First-principles data

* InHCl₂ in P2₁/m: HSE06+BSE refractive index at 589 nm with excitons 2.354